Ba2Ru3O10 (space group C2/m), double counting: fixed, bands: r2scan, kelvin: 600
functional: r2SCAN+DMFT at 600 K with a fixed double counting, paramagnetic
paramagnet's gap by DMFT: 0.0 eV
paramagnet's largest lasting local moment along one axis by DMFT: 1.42 μB
largest instantaneous local moment along one axis by DMFT: 2.07 μB

Au2MnAl (space group Fm-3m)
functional: PBEsol+DMFT at 600 K with a fixed double counting, paramagnetic
paramagnet's gap by DMFT: 0.0 eV
largest instantaneous local moment along one axis by DMFT: 3.80 μB
paramagnet's largest lasting local moment along one axis by DMFT: 3.69 μB

HoCu2O4 (space group C2/c), double counting: following, kelvin: 600
functional: PBEsol+DMFT at 600 K, paramagnetic
remark: 4f levels left out; 4f moments left out
paramagnet's gap by DMFT: 0.0 eV
paramagnet's largest lasting local moment along one axis by DMFT: 0.70 μB
largest instantaneous local moment along one axis by DMFT: 0.91 μB

Gd3Ni7B2 (space group P63/mmc)
functional: PBEsol+DMFT at 600 K with a fixed double counting, paramagnetic
paramagnet's gap by DMFT: 0.0 eV
mass enhancement by DMFT: 1.21
electronic heat capacity coefficient γ by DMFT, per formula unit: 15.1 mJ/(mol K²)
largest instantaneous local moment along one axis by DMFT: 1.05 μB
paramagnet's largest lasting local moment along one axis by DMFT: 0.05 μB

KTiTe2 (space group R-3m), double counting: fixed, bands: r2scan, kelvin: 600
functional: r2SCAN+DMFT at 600 K with a fixed double counting, paramagnetic
paramagnet's gap by DMFT: 0.0 eV
paramagnet's largest lasting local moment along one axis by DMFT: 0.86 μB
largest instantaneous local moment along one axis by DMFT: 1.60 μB

Ti3V2Si3 (space group P63/mcm)
functional: PBEsol+DMFT at 600 K with a fixed double counting, paramagnetic
paramagnet's gap by DMFT: 0.0 eV
mass enhancement by DMFT: 1.22
electronic heat capacity coefficient γ by DMFT, per formula unit: 18.6 mJ/(mol K²)
largest instantaneous local moment along one axis by DMFT: 1.84 μB
paramagnet's largest lasting local moment along one axis by DMFT: 0.19 μB

VCo (space group I41/amd), double counting: fixed, bands: r2scan, kelvin: 600
functional: r2SCAN+DMFT at 600 K with a fixed double counting, paramagnetic
paramagnet's gap by DMFT: 0.0 eV
mass enhancement by DMFT: 1.30

NiPt2Cd (space group P4/mmm), double counting: fixed, kelvin: 600
functional: PBEsol+DMFT at 600 K with a fixed double counting, paramagnetic
paramagnet's gap by DMFT: 0.0 eV
mass enhancement by DMFT: 1.90
electronic heat capacity coefficient γ by DMFT, per formula unit: 24.5 mJ/(mol K²)
paramagnet's largest lasting local moment along one axis by DMFT: 0.50 μB
largest instantaneous local moment along one axis by DMFT: 1.04 μB

Fe7Ni3 (space group C2/m)
functional: r2SCAN+DMFT at 600 K with a fixed double counting, paramagnetic
paramagnet's gap by DMFT: 0.0 eV
largest instantaneous local moment along one axis by DMFT: 2.51 μB
paramagnet's largest lasting local moment along one axis by DMFT: 2.11 μB

FeTe2 (space group Pa-3), double counting: fixed, bands: pbesol, kelvin: 600
functional: PBEsol+DMFT at 600 K with a fixed double counting, paramagnetic
paramagnet's gap by DMFT: 0.0 eV
mass enhancement by DMFT: 4.39
electronic heat capacity coefficient γ by DMFT, per formula unit: 36.8 mJ/(mol K²)
paramagnet's largest lasting local moment along one axis by DMFT: 1.81 μB
largest instantaneous local moment along one axis by DMFT: 2.29 μB
expt.: FeTe2 (marcasite, Pnnm): band gap 0.92 eV (polycrystal, thermal gap, from data above 600 K)

Ni2Pd3 (space group P4/nmm), double counting: fixed, bands: pbesol, kelvin: 600
functional: PBEsol+DMFT at 600 K with a fixed double counting, paramagnetic
paramagnet's gap by DMFT: 0.0 eV
mass enhancement by DMFT: 1.98
electronic heat capacity coefficient γ by DMFT, per formula unit: 60.5 mJ/(mol K²)
paramagnet's largest lasting local moment along one axis by DMFT: 0.60 μB
largest instantaneous local moment along one axis by DMFT: 1.08 μB

MgTi (space group Cmme)
functional: r2SCAN+DMFT at 600 K with a fixed double counting, paramagnetic
paramagnet's gap by DMFT: 0.0 eV
mass enhancement by DMFT: 1.20
electronic heat capacity coefficient γ by DMFT, per formula unit: 2.6 mJ/(mol K²)
largest instantaneous local moment along one axis by DMFT: 1.67 μB
paramagnet's largest lasting local moment along one axis by DMFT: 0.10 μB